{"compound": "Pd4MgSc2La", "space_group": "#166", "method": "r2SCAN", "bulk elastic modulus [GPa]": 80}
{"compound": "Zn6AuAg", "space_group": "#148", "method": "r2SCAN", "bulk elastic modulus [GPa]": 101}
{"compound": "TiLuB4", "space_group": "#191", "method": "r2SCAN", "bulk elastic modulus [GPa]": 217}
{"compound": "CoAgTe2", "space_group": "#166", "method": "r2SCAN+rVV10", "bulk elastic modulus [GPa]": 64}
{"compound": "InB3SbAs3", "space_group": "#1", "method": "r2SCAN", "bulk elastic modulus [GPa]": 95}
{"compound": "Hf5Ir", "space_group": "C2/m", "system": "on the lattice of Ta5Ir", "method": "PBEsol", "bulk elastic modulus [GPa]": 223}
{"compound": "rock-salt CdS", "space_group": "#225", "measured": "CdS (greenockite, P63mc): bulk modulus = 60.7 GPa (single crystal, 298 K, adiabatic, constant electric field)", "method": "r2SCAN", "bulk elastic modulus [GPa]": 82}
{"compound": "Ga5CuRu4", "space_group": "#123", "method": "r2SCAN", "bulk elastic modulus [GPa]": 198}
{"compound": "Ni4Zr2HfSb4", "space_group": "#121", "method": "r2SCAN", "bulk elastic modulus [GPa]": 119}
{"compound": "NbTa5N6", "space_group": "#189", "method": "PBEsol", "bulk elastic modulus [GPa]": 360}
{"compound": "FeMg2BiO6", "space_group": "#146", "method": "r2SCAN+U", "bulk elastic modulus [GPa]": 152}
{"compound": "Cu4O(PO4)2", "space_group": "Pnma", "method": "r2SCAN", "bulk elastic modulus [GPa]": 109}
{"compound": "MoTa2Sr3O9", "space_group": "#164", "method": "r2SCAN+U", "bulk elastic modulus [GPa]": 182}
{"compound": "IrCoSb6", "space_group": "#49", "method": "r2SCAN", "bulk elastic modulus [GPa]": 99}
{"compound": "ZnSrO2", "space_group": "#62", "method": "r2SCAN", "bulk elastic modulus [GPa]": 104}
{"compound": "AgNi3Fe2O10B2", "space_group": "#14", "method": "r2SCAN+U", "bulk elastic modulus [GPa]": 176}